Calculated properties

Crystal; Symmetry; Method; Result
GePbS4Tl2; #14; HSE06; "computed smallest direct gap 2.51 eV; computed fundamental gap including spin–orbit effects 2.12 eV; computed minimum direct band gap with spin-orbit coupling 2.18 eV"
Ba2BrP7; #11; HSE06; "computed smallest direct gap 2.54 eV; computed fundamental gap including spin–orbit effects 2.17 eV"
tetragonal lithium manganese(III) oxide; -; r²SCAN+U; computed smallest direct gap 1.92 eV
potassium telluride; #225; HSE06; "computed smallest direct gap 3.05 eV; computed fundamental gap including spin–orbit effects 2.77 eV; computed minimum direct band gap with spin-orbit coupling 2.82 eV"
AgCrS4Ti; #10; r2SCAN; computed smallest direct gap 0.23 eV
CsO3Sb; #148; HSE06; "computed smallest direct gap 4.48 eV; computed fundamental gap including spin–orbit effects 4.26 eV; density ρ 4.55 g/cc; formation energy with respect to competing phases -20 meV/atom"
cobalt pyroborate; #2; HSE06; computed smallest direct gap 4.58 eV
CdCu2S8Sn3; #166; HSE06; "computed smallest direct gap 1.69 eV; computed fundamental gap including spin–orbit effects 1.50 eV"
InGaPaCl6; P-31c; HSE06; computed smallest direct gap 3.38 eV
LiZnAlAs2; P-4m2; HSEsol; "computed smallest direct gap 1.79 eV; computed fundamental gap including spin–orbit effects 1.69 eV; density ρ 4.32 g/cc; formation energy with respect to competing phases 37 meV/atom"
ilmenite-type sodium bismuthate; -; HSE06; computed smallest direct gap 2.73 eV
Gd2GeI2; #164; HSE06; "computed smallest direct gap 0.50 eV; computed fundamental gap including spin–orbit effects 0.42 eV"